{"formula": "Ta6VMn5", "sg": "Cmmm, no. 65", "xc": "DFT-r2SCAN", "mean Bader charge (Ta) [e]": 0.58, "mean Bader charge (V) [e]": 0.33, "mean Bader charge (Mn) [e]": -0.76}